Calculated properties

Compound & Symmetry & Method & Remark & Magnetic moment [μB per formula unit] \\
\hline
AlZnAsSe & Pmm2 & r2SCAN & - & 0.00 \\
palladium selenide (PdSe) & P42/mbc & r2SCAN & - & 0.00 \\
ThMn3Al2 intermetallic & P6/mmm & r2SCAN & - & 0.00 \\
bismuth osmium oxide (Bi3OsO8) & P-1 & r2SCAN & - & 0.00 \\
scandium manganese iron carbide (ScMnFe2C) & P4/mmm & HSE06 & - & 7.53 \\
Ac4BiO4Br & C2/m & r2SCAN & - & 0.00 \\
CsSc3O5 & Pmmm & PBEsol & - & 0.00 \\
lithium cobalt chromium oxide (Li3CoCr2O6) & C2/m & r2SCAN+U & - & 0.00 \\
Sr4LiB3N6 & Im-3m & HSEsol & - & 0.00 \\
rubidium osmium fluoride (RbOsF6) & R-3m & vdW-DF-C09 & other calculations of this phase find no net moment & 3.00 \\
Fe5NiIr4 intermetallic & P4/mmm & r2SCAN & - & 0.00 \\
α-YSF & - & r2SCAN+rVV10 & - & 0.00 \\
Co3PtPdNi7 & Pmmm & PBEsol & another spin order may be lower & 10.21 \\
aluminum titanium tantalum oxide (AlTiTaO6) & P21212 & r2SCAN & - & 0.00 \\
Na2LiSbTe3 & P213 & r2SCAN+rVV10 & - & 0.00 \\
Th3Al4 intermetallic & Immm & r2SCAN & the magnetic order is undecided & 1.11 \\